MACE-MPA-0 (machine-learned potential) gives tricopper phosphide (Cu3P) (space group Pm-3m) a unit cell volume (4 atoms) of 83.27 Å³ and a volume per atom of 20.82 Å³.
r2SCAN+rVV10 gives GeSnS2Te2 (space group P-3m1) a unit cell volume (6 atoms) of 149.2 Å³ and a volume per atom of 24.87 Å³.
BLYP predicts that Cs2AcLaSeS3 (space group Pm) has a unit cell volume of 298.1 Å³ and a number of atoms in the cell of 8.
r2SCAN+D3(BJ) predicts that C22Cl14 (space group C2/m) has a unit cell volume of 1281 Å³, a number of atoms in the cell of 72 and a volume per atom of 17.79 Å³.
DFT (r2SCAN) predicts that intermetallic Mg2Ni3Cu (space group R-3m) has a unit cell volume (hexagonal axes) of 235.3 Å³ and a number of atoms in the cell of 18.
OFR2 gives Ag3InGa2O6 (space group C2/m) a unit cell volume of 306.6 Å³, a number of atoms in the cell of 24 and a volume per atom of 12.77 Å³.
DFT-PBEsol gives MgCdSe2 (magnesium cadmium selenide) (space group R3m) a unit cell volume (hexagonal axes) of 325.5 Å³ and a number of atoms in the cell of 12.
WC predicts that intermetallic Ti2Nb2Ru (space group R-3m) has a unit cell volume (hexagonal axes) of 241.7 Å³ and a number of formula units Z of 3.
DFT (r2SCAN) gives SrHgSbH (space group P3m1) a unit cell volume (Z = 1) of 96.08 Å³ and a volume per atom of 24.02 Å³.
PET-OMAD-S (machine-learned potential) gives Zn3Au (space group Fm-3m) a unit cell volume of 234.2 Å³, a number of atoms in the cell of 16 and a volume per atom of 14.64 Å³.
optB88-vdW predicts that AuAlSeS (space group Pma2) has a unit cell volume (8 atoms) of 197.3 Å³.
DFT (r2SCAN) predicts that SiGe (space group Ama2) has a unit cell volume of 341.5 Å³ and a number of atoms in the cell of 16.
r2SCAN+D4 gives TaTeI3 (space group C2/m) a unit cell volume of 721.0 Å³ and a number of atoms in the cell of 20.
DFT (r2SCAN) gives K4GeO3(NH2)2 (space group P2_1/c) a unit cell volume of 819.3 Å³ and a number of formula units Z of 4.
revPBE+D3 gives zabuyelite (dilithium carbonate) a unit cell volume (Z = 4) of 230.4 Å³ and a volume per atom of 9.600 Å³.
rVV10 predicts that hafnium(IV) sulfide (HfS2) (space group C2/m) has a unit cell volume (Z = 4) of 275.7 Å³.